Simulation summary

[r2SCAN+U] CdMn7O12 (Im-3): shear elastic modulus = 74.6 GPa, tensile modulus = 200 GPa, Poisson coefficient = 0.34, D_calc = 5.68 g/cm³, bulk modulus of elasticity = 204 GPa, universal anisotropic index = 0.09
[r2SCAN] Ca5Cu2Rh2O12 (No. 1): shear elastic modulus = 39.4 GPa, tensile modulus = 104 GPa, Poisson coefficient = 0.32, D_calc = 4.54 g/cm³, bulk modulus of elasticity = 95.7 GPa, universal anisotropic index = 1.2
[r2SCAN] Li3Tl (No. 225): shear elastic modulus = 14.6 GPa, tensile modulus = 36.8 GPa, Poisson coefficient = 0.26, D_calc = 5.11 g/cm³, bulk modulus of elasticity = 25.2 GPa, universal anisotropic index = 3.5
[r2SCAN] AgCu2MnS4 (No. 121): shear elastic modulus = 14.7 GPa, tensile modulus = 41.4 GPa, Poisson coefficient = 0.40, D_calc = 4.58 g/cm³, bulk modulus of elasticity = 71.5 GPa, universal anisotropic index = 0.85
[PBEsol] Pr5GeSi2 (No. 140): shear elastic modulus = 31 GPa, tensile modulus = 80 GPa
[r2SCAN+U] PdCrO2 (No. 166): shear elastic modulus = 73.0 GPa, tensile modulus = 194 GPa, Poisson coefficient = 0.33, D_calc = 7.04 g/cm³, bulk modulus of elasticity = 177 GPa, universal anisotropic index = 1.3
[r2SCAN+rVV10] Ba2ZnGaN (No. 11): shear elastic modulus = 15.6 GPa, tensile modulus = 41.1 GPa, Poisson coefficient = 0.32, D_calc = 5.21 g/cm³, bulk modulus of elasticity = 37.8 GPa, universal anisotropic index = 0.60
[r2SCAN] PtGaSi (No. 129): shear elastic modulus = 21.0 GPa, tensile modulus = 60.1 GPa, Poisson coefficient = 0.43, D_calc = 9.75 g/cm³, bulk modulus of elasticity = 142 GPa, universal anisotropic index = 1.1